When anatase-type O₂Zr (I4₁/amd) is calculated with r2SCAN+D3(BJ), the unit cell volume (12 atoms) is 171.3 Å³.
When In₃Rh₂Ti₂ (R-3m) is calculated with DFT-r2SCAN, the unit cell volume (hexagonal axes) is 383.0 Å³ and the number of formula units Z is 3.
We ran SevenNet-0 (machine-learned potential) on Mg5Zn2O7 (C2/m) and found that its volume of the unit cell is 273.8 Å³ and its number of formula units Z is 2.
When CuGaTi₂ (P4/mmm) is calculated with DFT-r2SCAN, the volume of the unit cell is 59.64 Å³ and the number of formula units Z is 1.
When AlCuPt (Imma) is calculated with MACE-MPA-0 (machine-learned potential), the unit-cell volume is 164.1 Å³ and the number of atoms in the cell is 12.
We ran DFT-HSE06 on In₂O₅Si (C2/c) and found that its volume of the unit cell is 798.1 Å³, its number of atoms in the cell is 64 and its volume per atom is 12.47 Å³.
We ran DFT-HSE06 on AlCaLa₂ (P4mm) and found that its volume of the unit cell is 134.5 Å³, its number of formula units Z is 1 and its volume per atom is 33.63 Å³.
We ran DFT (LDA) on Cu₂TiZr (P4mm) and found that its volume of the conventional unit cell is 59.34 Å³, its number of formula units Z is 1 and its volume per atom is 14.84 Å³.